barium plutonium oxide Ba2Pu2O7 in Imma, No. 74; r²SCAN+U; cell volume: 747.1 Å³; number of formula units Z: 4
titanium iridium bromide TiIrBr6 in C2, No. 5; PET-OMat-S+D3(BJ) (machine-learned potential); cell volume: 425.8 Å³; number of atoms in the cell: 16; volume per atom: 26.61 Å³
cadmium mercury sulfide CdHg4S5 in I-4m2, No. 119; DFT-LDA; cell volume (20 atoms): 493.8 Å³
Ni8CN in Fm-3m; DFT (PBE); cell volume (Z = 4): 416.4 Å³